Cs2CdGeSO3 (space group P1) was studied in SCAN+rVV10 (remark: doubtful: it includes the strain energy of another functional's geometry), where its Cs2CdGeO4–Cs2CdGeS4 mixing energy (I-4 endmembers as reference) equals 9.502 meV per atom.